- LiV₄O₁₀ in Pmn2₁: r2SCAN+U ρ 3.35 g/cm3, decomposition energy (negative if stable) 23 meV atom⁻¹
- Pb₄IF₇ in Cmcm: r2SCAN meta-GGA stiffness matrix element C44 16.7 GPa, stiffness matrix element C55 27.6 GPa, stiffness matrix element C66 13.5 GPa
- Gd₄PtSi₃ in Pm: r2SCAN meta-GGA magnitude of the spin contribution to the gadolinium magnetic moment in the presence of SOC 7.15 μB, total spin magnetic moment with spin-orbit coupling 30.01 μB per formula unit
- Sr₂MgTeO₆ in C2/m: DD-RSH-CAM calculated bandgap 6.38 eV